formula, symmetry, case, method, remark, result
LaAs2P3, P21/m, "Se on P's site, site 2e at 0.28 0.25 0.93", r2SCAN with HSE06 band edges, further charges may be stable, transition level above valence band (+1/-1) 0.03 eV; transition level below conduction band (+1/-1) 0.05 eV
wurtzite-derived Mg2SbN3, -, Al(Mg) center, r2SCAN with HSE06 band edges, -, transition level above valence band (+1/0) 2.66 eV; transition level below conduction band (+1/0) 0.04 eV
SrHfO3, Pnma, Sr vacancy, r2SCAN with HSE06 band edges, -, transition level above valence band (+2/+1) 0.55 eV; transition level below conduction band (+2/+1) 5.31 eV; transition level above valence band (-1/-2) 1.09 eV; transition level below conduction band (-1/-2) 4.77 eV
pyrite-type MgSe2, Pa-3, I on Se's site, DFT-HSE06, -, transition level above valence band (+1/0) 0.98 eV; transition level below conduction band (+1/0) 1.65 eV; transition level above valence band (0/-1) 1.62 eV; transition level below conduction band (0/-1) 1.01 eV
Si2ON2, Cmc21, As on N's site, DFT-HSE06, further charges may be stable, transition level above valence band (+2/+1) 0.37 eV; transition level below conduction band (+2/+1) 6.21 eV; transition level above valence band (+1/0) 0.90 eV; transition level below conduction band (+1/0) 5.69 eV; transition level above valence band (0/-2) 5.54 eV; transition level below conduction band (0/-2) 1.05 eV
SrAs2O6, #162, H(i) center, DFT-HSE06, -, transition level above valence band (+1/-1) 4.66 eV; transition level below conduction band (+1/-1) 0.94 eV
BaTe, #194, V(Te) center, r2SCAN+rVV10 with HSE06 band edges, further charges may be stable, transition level above valence band (+2/+1) 0.92 eV; transition level below conduction band (+2/+1) 1.09 eV; transition level above valence band (+1/0) 1.88 eV; transition level below conduction band (+1/0) 0.13 eV
2H-WSe2, -, nearest-neighbor Cl(Se)–V(Se) pair, DFT-r2SCAN, -, transition level above valence band (+1/0) 0.46 eV; transition level above valence band (0/-1) 0.99 eV
Mg2TaN3, #12, Ti(Ta) center, DFT-HSE06, -, transition level above valence band (0/-1) 0.00 eV; transition level below conduction band (0/-1) 2.13 eV
Ge(SeO3)2, #205, V(O) center, r2SCAN with HSE06 band edges, -, transition level above valence band (+2/+1) 1.42 eV; transition level below conduction band (+2/+1) 3.67 eV; transition level above valence band (+1/0) 2.50 eV; transition level below conduction band (+1/0) 2.59 eV; transition level above valence band (0/-1) 4.67 eV; transition level below conduction band (0/-1) 0.42 eV
WSb2O6, P-1, "N on O's site, site 2i at 0.02 0.74 0.94", DFT-HSE06, -, transition level above valence band (+3/+2) 0.29 eV; transition level below conduction band (+3/+2) 2.15 eV
4H-SiC, P63mc, "Cl on C's site next to vanadium (V, which isn't a vacancy) on Si's site", DFT-r2SCAN, -, transition level above valence band (+3/+2) 0.41 eV; transition level above valence band (+2/+1) 1.77 eV; transition level above valence band (+1/0) 2.25 eV; transition level above valence band (0/-1) 2.43 eV
ordered Hf0.5Zr0.5O2, #7, "nearest-neighbor Al(Zr)–Al(Zr) pair, chemically ordered alloy", PBE0, the host may rearrange around Al_Zr–Al_Zr(0), transition level above valence band (0/-2) 2.03 eV
Ca2AgBiS4, #42, H(i) center, r2SCAN with HSE06 band edges, -, transition level above valence band (+1/0) 1.31 eV; transition level below conduction band (+1/0) 0.00 eV
ordered Mg0.25Zn0.75S, #215, V(Mg) center, r2SCAN with HSE06 band edges, further charges may be stable, transition level above valence band (+3/+2) 0.14 eV; transition level below conduction band (+3/+2) 3.43 eV; transition level above valence band (+2/0) 0.82 eV; transition level below conduction band (+2/0) 2.75 eV; transition level above valence band (-1/-2) 1.60 eV; transition level below conduction band (-1/-2) 1.97 eV
ordered MgSn0.5Ge0.5N2, #31, "V(N) center, Wyckoff site 2a, x = 0, y = 0.36, z = 0.11", DD-RSH-CAM, further charges may be stable, transition level above valence band (+3/+1) 0.91 eV; transition level below conduction band (+3/+1) 2.38 eV; transition level above valence band (+1/0) 2.94 eV; transition level below conduction band (+1/0) 0.35 eV